DFT results

Within DFT-LDA, Pb2Ge2STe3 [No. 160] (+3.6% biaxial strain in the (0001) plane) is found to have a cell volume per atom of 28.1 Å³/atom.

Within DFT (r2SCAN), the 121Sb Mössbauer spectrum of YAg2SbS4 [P2/m] is found to have a δ(Sb) relative to InSb of -8.37 mm/s, an electric quadrupole interaction parameter eQV_zz for antimony of -0.50 mm/s, an EFG tensor eigenvalue Vzz for Sb of 1.14 ×10²¹ V/m² and a η of the EFG at Sb of 0.88.

CrRuO4 [No. 13] was studied in r²SCAN+U, where its bulk modulus K equals 221 GPa.

KNaPo [Pnma] was studied in r²SCAN+rVV10, where its calculated bandgap equals 1.79 eV.

Within r²SCAN+rVV10, RbCaSb [No. 129] is found to have an E_hull of 0.0 meV atom⁻¹, a cohesion energy of 2.94 eV per atom, a density of 3.40 g/cm^3 and an E_form (SOC) of -0.991 eV per atom.

Within PET-OMAD-S (machine-learned potential), YZnPb [No. 194] is found to have a cell volume per atom of 23.3 Å³/atom.

SrBaO4 [No. 12] was studied in MACE-MPA-0 (machine-learned potential), where its bulk modulus K equals 81 GPa.

Within PET-OMat-S+D3(BJ) (machine-learned potential), Mg2AlSbN4 [No. 31] (-1.5% uniaxial strain along [001]) is found to have a strain energy Es of 1.782 meV atom⁻¹ and a uniaxial tensile stress (negative in compression) of -2.887 GPa.

Within DFT (r2SCAN), β-silver aluminium oxide is found to have a formation energy of -2.15 eV per atom.

NaCaSb [P-62m] was studied in r²SCAN+rVV10, where its calculated minimum direct energy gap equals 1.31 eV and its calculated band gap with SOC equals 1.21 eV.

NaRhBr6 [No. 148] was studied in WC, where its softest optical mode frequency at q = 0 (negative if unstable) equals 59.70 cm-1.

A Sn substitutional on Te (SnTe) in tellurium(IV) oxide [No. 15] was studied in r²SCAN+rVV10 with HSE06 band edges (remark: further charges may be stable), where its zero-phonon transition energy for electron capture by the q = 0 defect equals 1.96 eV, its relaxation energy for electron capture in charge state 0 equals 1.29 eV, its average vibrational quantum for electron capture by a centre of charge 0 equals 41 meV, its lower limit on the Huang–Rhys factor for electron capture by a center of charge 0 equals 31.0, its classical electron capture barrier for charge state 0 equals 0.09 eV and its PL peak position for radiative electron capture by the 0 charge state equals 0.67 eV.

Within r²SCAN+rVV10, Sr2ZnBi2 [Ibam] is found to have a DOS at EF with SOC of 0.10 per eV per atom.

Sr(VO)2(AsO4)2 [No. 19] was studied in r²SCAN+U, where its EFG tensor eigenvalue Vzz for Sr equals 10.3 ×10²¹ V/m², its η of the EFG at Sr equals 0.25, its abs(CQ) for Sr equals 75.9 MHz and its highest-frequency Sr NQR line equals 12.6 MHz.

Cs2AgBiCl6 double perovskite [Fm-3m] (-0.75% biaxial strain in the (001) plane) was studied in DFT (r2SCAN), where its hole conductivity effective mass (directional harmonic mean) equals 0.420 mₑ, its strain energy Es equals 0.789 meV atom⁻¹ and its average in-plane stress (tensile positive) equals -0.421 GPa.

A Dy substitutional on Cd (DyCd) in CdZnSe2 [No. 115] was studied in hybrid DFT (HSE06) (remark: 4f levels left out), where its trap level Et − Ev (1+/0) equals 1.82 eV and its trap depth Ec − Et (1+/0) equals 0.02 eV.

Within DFT (r2SCAN), Mg3Ag3AuZn2 [P-62m] is found to have an EFG tensor eigenvalue Vzz for Mg of -0.94 ×10²¹ V/m², a η of the EFG at Mg of 0.49, an abs(CQ) for Mg of 4.54 MHz, a highest-frequency Mg NQR line of 1.30 MHz and an EFG tensor eigenvalue Vzz for Ag of -2.54 ×10²¹ V/m².

Cu7Ag [No. 225] (at 300 K) was studied in DFT (r2SCAN) (remark: metallic, and in good metals electrons carry most of the heat; the lattice part leaves out scattering by electrons, so may be too high), where its electronic contribution to the thermal conductivity at room temperature (Wiedemann–Franz law) equals 340 W/mK, its κL equals 4.6 W/mK, its κ_lat without phonon-isotope scattering equals 4.7 W/mK, its lattice thermal conductivity of a polycrystal with 100 nm grains equals 4.0 W/mK, its lattice thermal diffusivity (D_lat) equals 1.4 mm²/s, its heat capacity at constant volume (Cv) equals 3.22 MJ/(m³ K) and its heat-capacity-weighted mean anharmonic linewidth relative to frequency (%) equals 2.4.

Within r²SCAN+rVV10, Fd-3m YPt2(110) on a P63/mmc V2GaC(0001) substrate is found to have a W_sep of 4.05 J/m^2, a shortest distance across the interface of 2.36 Å and a ΔΦ (YPt2 relative to V2GaC) of -0.41 eV.

Within DFT (r2SCAN), CaBi2O4 [C2/c] is found to have a largest ωLO among the polar modes of 661 cm-1.

Within r²SCAN+rVV10, Ba2Ag3InBi4 [No. 115] is found to have a Ba 5p orbital occupancy per atom of 6.0, a DOS-weighted average of E − EF over occupied Ba 5p states of -14.47 eV, an Ag 4d orbital occupancy per atom of 9.9, a DOS-weighted average of E − EF over occupied Ag 4d states of -5.04 eV, an In 5s orbital occupancy per atom of 1.4 and a DOS-weighted average of E − EF over occupied In 5s states of -5.43 eV.

Within r²SCAN with HSE06 band edges, a Lu interstitial (Lu_i) in Lu2ZrO5 [No. 63] is found to have a trap level Et − Ev (3+/1+) of 4.49 eV, a trap depth Ec − Et (3+/1+) of 1.31 eV, a trap level Et − Ev (1+/0) of 5.20 eV and a trap depth Ec − Et (1+/0) of 0.60 eV.

Within r²SCAN+U, Ca2TaMoO6 [No. 14] (at 600 K) is found to have a third-order anharmonic force in classically sampled thermal configurations as a percent of the harmonic force of 21, a 4ph percentage of the scattering rate of heat-carrying modes of 14 and an off-diagonal contribution to lattice thermal conductivity in percent of 22.

Hf3W2 [No. 166] (on the lattice of Ta3W2) was studied in PET-OMAD-S (machine-learned potential), where its softest optical mode frequency at q = 0 (negative if unstable) equals 108.2 cm-1.